HSE06 run on PtSnO4 [Cmmm] finished: unit cell volume = 136.4 Å³, number of formula units Z = 2
r²SCAN run on tetragonal Rh3Pd [P4/mmm, no. 123] finished: unit cell volume = 56.08 Å³, number of formula units Z = 1
r²SCAN+rVV10 run on cubic Mn7Rh8P [Pm-3m, no. 221] finished: unit cell volume = 218.2 Å³, number of atoms in the cell = 16
GGA-PBE run on body-centered cubic gold finished: unit cell volume = 36.01 Å³, number of atoms in the cell = 2
GGA-PBEsol run on bcc tungsten finished: unit cell volume = 31.42 Å³, number of atoms in the cell = 2
r²SCAN run on hexagonal Ti2CdB2 [P-6m2, no. 187] finished: unit cell volume (5 atoms) = 64.15 Å³
GFN1-xTB (tight binding) run on tetragonal In2Ga2BAs5 [I-4m2, no. 119] finished: unit cell volume (Z = 2) = 447.6 Å³
r²SCAN run on Ba2Au3ZnGe4 [P-4m2] finished: unit cell volume (Z = 1) = 225.0 Å³, volume per atom = 22.50 Å³